DFT results

Ti2Te2O5F5 (P21/m)
functional: DFT-HSE06
maximum absolute site-projected moment within Ti spheres: 0.66 μ_B

CaMnCl₆ (C2)
functional: DFT-HSE06
maximum absolute site-projected moment within Mn spheres: 3.18 μ_B

Cs2TaI2Br4 (I4/mmm)
functional: DFT-HSE06
maximum absolute site-projected moment within Ta spheres: 0.61 μ_B

cobalt(II) pyroarsenate (P-1)
functional: DFT-HSE06
maximum absolute site-projected moment within Co spheres: 2.64 μ_B

spinel cadmium iron oxide (Fd-3m)
functional: DFT-HSE06
maximum absolute site-projected moment within Fe spheres: 4.07 μ_B

PbMnIn₂I₆ (R3)
functional: DFT-HSE06
maximum absolute site-projected moment within Mn spheres: 4.61 μ_B

K₂NiP₂O₆ (R-3m)
functional: DFT-HSE06
maximum absolute site-projected moment within Ni spheres: 1.77 μ_B

CaCo₂F₆ (P-31m)
functional: DFT-HSE06
maximum absolute site-projected moment within Co spheres: 2.66 μ_B

Bi2NiCoO6 (P21/c)
functional: DFT-HSE06
maximum absolute site-projected moment within Ni spheres: 1.65 μ_B
maximum absolute site-projected moment within O spheres: 0.11 μ_B

MnV₂SbO₈ (Cmmm)
functional: DFT-HSE06
maximum absolute site-projected moment within Mn spheres: 3.36 μ_B
maximum absolute site-projected moment within V spheres: 0.86 μ_B

Ba3CuTc2O9 (C2/m)
functional: DFT-HSE06
maximum absolute site-projected moment within Tc spheres: 1.00 μ_B
maximum absolute site-projected moment within Cu spheres: 0.78 μ_B
maximum absolute site-projected moment within O spheres: 0.18 μ_B

graftonite ferrous orthophosphate
functional: DFT-HSE06
maximum absolute site-projected moment within Fe spheres: 3.41 μ_B

GaRh₃O₆ (P2/m)
functional: DFT-HSE06
maximum absolute site-projected moment within Rh spheres: 0.53 μ_B

NaUO2Br2 (Amm2)
functional: DFT-HSE06
maximum absolute site-projected moment within U spheres: 0.89 μ_B

Fr₂AgMoCl₆ (Fm-3m)
functional: DFT-HSE06
maximum absolute site-projected moment within Mo spheres: 2.13 μ_B

AgPtTeO6 (C2/c)
functional: DFT-HSE06
maximum absolute site-projected moment within Ag spheres: 0.53 μ_B

K₃CuCl₅ (Ibam)
functional: DFT-HSE06
maximum absolute site-projected moment within Cu spheres: 0.69 μ_B

NiCr₂GeO₆ (R3)
functional: DFT-HSE06
maximum absolute site-projected moment within Cr spheres: 2.51 μ_B
maximum absolute site-projected moment within Ni spheres: 1.68 μ_B

SrPdVO₅ (P-1)
functional: DFT-HSE06
maximum absolute site-projected moment within Pd spheres: 0.62 μ_B
maximum absolute site-projected moment within O spheres: 0.30 μ_B

NaCaF₄ (C2/m)
functional: DFT-HSE06
maximum absolute site-projected moment within F spheres: 0.47 μ_B

Na₂Sc₂RhO₆ (C2/m)
functional: DFT-HSE06
maximum absolute site-projected moment within Rh spheres: 0.61 μ_B

Ba₃Zr₂VO₉ (C2/m)
functional: DFT-HSE06
maximum absolute site-projected moment within V spheres: 0.79 μ_B

Rb₃MnF₅ (I4/mcm)
functional: DFT-HSE06
maximum absolute site-projected moment within Mn spheres: 4.03 μ_B

Ag₂PdCr₂O₆ (C2/m)
functional: DFT-HSE06
maximum absolute site-projected moment within Cr spheres: 2.42 μ_B

SrNiRuAs₂ (I-4m2)
functional: DFT-HSE06
maximum absolute site-projected moment within Ni spheres: 0.52 μ_B
maximum absolute site-projected moment within Ru spheres: 0.24 μ_B

CaLaFeO₄ (C222₁)
functional: DFT-HSE06
maximum absolute site-projected moment within Fe spheres: 3.91 μ_B
maximum absolute site-projected moment within O spheres: 0.12 μ_B

AgCoPaO₄ (Imma)
functional: DFT-HSE06
maximum absolute site-projected moment within Co spheres: 2.62 μ_B

CoCrF₅ (Immm)
functional: DFT-HSE06
maximum absolute site-projected moment within Co spheres: 2.60 μ_B
maximum absolute site-projected moment within Cr spheres: 2.38 μ_B

C12H24Ba2Cl2N4NiO18 (P-1)
functional: DFT-HSE06
maximum absolute site-projected moment within Ni spheres: 1.71 μ_B

Cs₄ReO₅ (I4)
functional: DFT-HSE06
maximum absolute site-projected moment within Re spheres: 0.36 μ_B

La₆GeSe₄ (Cmcm)
functional: DFT-HSE06
maximum absolute site-projected moment within La spheres: 0.14 μ_B

chromium trifluoride (Pnma)
functional: DFT-HSE06
maximum absolute site-projected moment within Cr spheres: 2.42 μ_B
observed: CrF3 (R-3c): ordered moment 3 μB (for Cr, 4.2 K)